When the 197Au Mössbauer effect in YMgCuAu [#216] is calculated with r²SCAN, the quadrupole splitting ΔEQ of Au is 0.00 mm/s.